First-principles data

formula	symmetry	method	remark	mean electron mass [electron masses]
TlAl3P4 (thallium aluminum phosphide)	P3m1, #156	DFT (PBEsol)	-	0.38
C2H10N2O6P2Zn2	P21/c, #14	r2SCAN+rVV10	-	1.60
HgTc2O8 (mercury technetium oxide)	P-3m1, #164	r2SCAN+rVV10	-	3.30
HfO2 (hafnium oxide)	Pmn21, #31	DFT (PBEsol)	doubtful	1.13
rhombohedral double perovskite Ba2BiO6Ta	-	v2-sregTM	-	0.52
Al4AsGaP4	R3m, #160	DFT (PBEsol)	-	0.33
K6Cu2IBr3	C2	r2SCAN+D4	-	0.92
VOF3 (vanadium oxytrifluoride)	Cmc21, #36	r2SCAN+rVV10	-	3.70